Simulation summary

Q: What does r²SCAN + spin-orbit coupling give for conduction electrons in Cs2CO3 in Pnma, No. 62?
A: The Seebeck coefficient S at T = 600 K and doping concentration 1e+18 cm⁻³ is -514 μV/K, the Seebeck coefficient S at T = 600 K and doping concentration 1e+19 cm⁻³ is -318 μV/K and the Seebeck coefficient S at T = 600 K and doping concentration 1e+20 cm⁻³ is -140 μV/K.

Q: What does PBEsol give for Ti3Pd5 in P4/mmm, No. 123 (+1.6% biaxial strain in the (110) plane) (remark: without LO-TO splitting)?
A: The ω_max(Γ) is 256 cm^-1.

Task: estimate the HSE06 + spin-orbit coupling result for conduction electrons in BaSiTe3 in P-1, No. 2.
Answer: Seebeck coefficient S at T = 300 K and doping concentration 1e+18 cm⁻³ -594 μV/K, Seebeck coefficient S at T = 300 K and doping concentration 1e+19 cm⁻³ -397 μV/K, Seebeck coefficient S at T = 300 K and doping concentration 1e+20 cm⁻³ -210 μV/K and Seebeck coefficient S at T = 300 K and doping concentration 1e+21 cm⁻³ -53 μV/K

Task: estimate the r²SCAN+rVV10 result for Pd2SnTe3 in P-3m1, No. 164.
Answer: enthalpy of formation -0.36 eV atom⁻¹

Task: estimate the r²SCAN result for Ti4CO in P2/m, No. 10.
Answer: enthalpy of formation -1.39 eV atom⁻¹

Task: estimate the r²SCAN result for Li3GaP2 in Ibam, No. 72.
Answer: ⟨V_Bader⟩(Li) 3.8 Å³, ⟨V_Bader⟩(Ga) 14.7 Å³ and ⟨V_Bader⟩(P) 36.3 Å³

Q: What does r²SCAN+SOC give for L10 NiPt (+2.4% biaxial strain in the (100) plane)?
A: The computed VBM–CBM gap is 0.00 eV.
Experimentally, unstrained Pt0.5Ni0.5 (alloy, disordered fcc, Fm-3m) has a band gap of 0 eV (a metal, no gap).

Q: What does HSE06 give for a vacancy of S next to interstitial H in zinc-blende ZnS in F-43m?
A: The Eb for v_S^2+ + H_i^+ → (v_S–H_i)^3+ (> 0 is attractive) is -0.69 eV, the Eb for v_S^0 + H_i^+ → (v_S–H_i)^+ (> 0 is attractive) is 2.06 eV and the Eb for v_S^0 + H_i^- → (v_S–H_i)^- (> 0 is attractive) is 1.40 eV.

Task: estimate the r²SCAN, of the electrons alone, at long wavelengths result for ScGaO3 in Pna21, No. 33.
Answer: n_max − n_min 0.057 and index of refraction 2.007

Task: estimate the r²SCAN+U result for Ga2CrVO6 in R3, No. 146.
Answer: enthalpy of formation -2.28 eV atom⁻¹

Q: What does evGW0@r²SCAN give for Li2HgTe2 in I4/mmm, No. 139?
A: The lowest photon energy hν with α ≥ 10 μm⁻¹ is 3.472 eV, the R(589 nm) is 20.00 %, the n(589 nm) is 2.618, the optical extinction coefficient at a wavelength of 589 nm is 0.020, the n(193 nm) is 2.354 and the optical extinction coefficient at a wavelength of 193 nm is 1.805.

Task: estimate the MACE-MPA-0 (machine-learned potential) result for Pt3Pd in P63/mmc, No. 194.
Answer: minimum optical phonon frequency ω_min at the Γ point (imaginary modes negative) 21.14 cm^-1

Task: estimate the r²SCAN+rVV10 result for Mg4ZnSe5 in R3m, No. 160.
Answer: avg. on-site spring constant k of Mg 104 N/m, avg. on-site spring constant k of Zn 84 N/m and avg. on-site spring constant k of Se 118 N/m

Q: What does r²SCAN+rVV10 with HSE06 band edges give for zinc selenide (110) on strontium zinc oxide (001)?
A: The Ev(ZnSe) - Ev(SrZnO2) is 1.63 eV and the Ec(ZnSe) - Ec(SrZnO2) is 0.120 eV.

Q: What does r²SCAN give for Ca(BF4)F in C2/c, No. 15?
A: The nearest-neighbour B–F distance is 1.39 Å and the nearest-neighbour Ca–F distance is 2.14 Å.

Task: estimate the r²SCAN+rVV10 result for RbNaTlSe2 in C2/m, No. 12.
Answer: computed SOC-corrected band gap 0.00 eV